First-principles data

AuO (space group C2/c)
functional: MACE-MPA-0 (machine-learned potential)
unit cell volume (Z = 8): 268.5 Å³

BiTe (bismuth monotelluride) (space group P63/mmc)
functional: GFN1-xTB (tight binding)
unit cell volume: 154.9 Å³
number of atoms in the cell: 4
volume per atom: 38.72 Å³

PtBe8Zn23Te32 (space group P-42m)
functional: HSEsol
unit cell volume: 1680 Å³
number of formula units Z: 1

CsPbBr3 (space group R-3c)
functional: MACE-MPA-0 (machine-learned potential)
unit cell volume (hexagonal axes): 1278 Å³
number of atoms in the cell: 30
volume per atom: 42.60 Å³

rock-salt HfN (space group Fm-3m)
functional: SevenNet-l3i5 (machine-learned potential)
unit cell volume (Z = 4): 93.40 Å³

PbTaP (space group P4/nmm)
functional: rev-vdW-DF2
unit cell volume (6 atoms): 122.8 Å³

NbMg2N3 (space group C2/c)
functional: HSE06 hybrid DFT
unit cell volume (24 atoms): 292.3 Å³

AgTiHf (space group I4mm)
functional: r2SCAN meta-GGA
unit cell volume (6 atoms): 112.3 Å³

W2V5Nb2 (space group P-1)
functional: r2SCAN meta-GGA
unit cell volume: 135.3 Å³
number of formula units Z: 1

NiCo2Fe (space group P-6m2)
functional: SevenNet-l3i5 (machine-learned potential)
unit cell volume: 42.69 Å³
number of atoms in the cell: 4
volume per atom: 10.67 Å³

TaCrCl7 (space group P42/mmc)
functional: r2SCAN+rVV10
unit cell volume: 485.5 Å³
number of atoms in the cell: 18

wurtzite gallium antimonide (space group P63mc)
functional: PET-OMat-S (machine-learned potential)
unit cell volume (4 atoms): 120.1 Å³
volume per atom: 30.04 Å³